Simulation summary

r2SCAN+U+rVV10 gives NiPd2I6 in C2/m, #12 a net magnetic moment of 0.00 μB per formula unit.
DFT (r2SCAN) predicts that BaVOF4 in Fdd2 has a magnetic moment per formula unit of 1.00 μB.
DFT (r2SCAN) predicts that Ti4CN3 in Pm-3m, #221 has a total magnetic moment per formula unit of 0.00 μB.
r2SCAN+D4 predicts that SeO2Cl2 in P21/c, #14 has a magnetic moment per formula unit of 0.00 μB.
DFT (r2SCAN) predicts that RbCoSiO4 in Pnma, #62 has a magnetic moment of 0.00 μB per formula unit.
DFT (LDA) gives CsGdCdSe3 in Cmcm, #63 (remark: in its own antiferromagnetic order) a total magnetic moment per formula unit of 0.00 μB.
r2SCAN+U gives Sr3CrSn2O9 in C2/m, #12 a total magnetic moment per formula unit of 0.00 μB.
DFT-PBEsol predicts that Sm2ZnIn in P4/mmm, #123 (remark: another spin order may be lower) has a magnetic moment per formula unit of 12.04 μB.
DFT-PBE gives MoMnN in C2/c, #15 (remark: another spin order may be lower) a total magnetic moment of 0.89 μB per formula unit.
DFT (r2SCAN) predicts that CsTl2F3 in I4/mmm, #139 has a magnetic moment of 0.00 μB per formula unit.
r2SCAN+U predicts that Cu3Ni2TaO6 in C2/m, #12 has a total spin moment of 0.00 μB/formula unit.
r2SCAN+U gives Ba3Al2PuO8 in P-3m1, #164 a net magnetic moment of 4.00 μB/formula unit.
r2SCAN+rVV10 gives CsIrSe2 in R-3m, #166 a total magnetic moment of 0.00 μB per formula unit.
DFT (r2SCAN) predicts that GeV4Te4S4 in F-43m, #216 has a net moment of 0.00 μB/formula unit.
HISS predicts that La3GdCd12 in P-6m2, #187 (remark: another spin order may be lower) has a magnetic moment of 7.44 μB per formula unit.
DFT (r2SCAN) predicts that NaBS2 in R-3c has a magnetic moment of 0.00 μB per formula unit.
r2SCAN+rVV10 predicts that SnW17Se36 in P-6m2, #187 (remark: the magnetic order is undecided) has a total spin moment per formula unit of 2.00 μB.
DFT (r2SCAN) predicts that cubic Ti2C has a total magnetic moment of 0.00 μB per formula unit.
DFT (r2SCAN) gives PtGaAl in P4/mbm, #127 a total spin moment per formula unit of 0.00 μB.
r2SCAN+rVV10 gives ScSb3Te6 in R-3m, #166 a total magnetic moment of 0.00 μB/formula unit.
rev-vdW-DF2 gives rutile VO2 in P42/mnm a total spin moment of 1.00 μB per formula unit.
RPBE predicts that marcasite-type FeSe2 in Pnnm has a total spin moment per formula unit of 0.00 μB.
r2SCAN+U predicts that Ca2CrF6 in P21/c, #14 has a net moment per formula unit of 4.00 μB.
DFT (r2SCAN) gives Ni4Au2CuAg2 in C2/m, #12 (remark: another spin order may be lower) a total magnetic moment of 1.83 μB/formula unit.
DFT-PBEsol predicts that FeCoNi in P3m1, #156 (remark: another spin order may be lower) has a total magnetic moment of 4.89 μB/formula unit.
DFT (r2SCAN) predicts that TiFeRh6 in P4/mmm has a net moment of 0.00 μB/formula unit.
DFT (LDA) predicts that KAgO2 in Cmcm, #63 has a total spin moment of 0.00 μB/formula unit.
r2SCAN+rVV10 gives Li2VO2N in C2/m a total spin moment per formula unit of 0.00 μB.
DFT (r2SCAN) gives La2NiGa10 in I4/mmm, #139 a total spin moment per formula unit of 0.00 μB.
WC predicts that BaCoSeSO8 in Cm (remark: another spin order may be lower) has a total magnetic moment of 3.0 μB per formula unit.
DFT (r2SCAN) gives MnNiH in P4/mmm, #123 a total magnetic moment of 0.00 μB per formula unit.
DFT (r2SCAN) gives VCr3Ni3 in P21/m, #11 (remark: the magnetic order is undecided) a net moment of 1.18 μB/formula unit.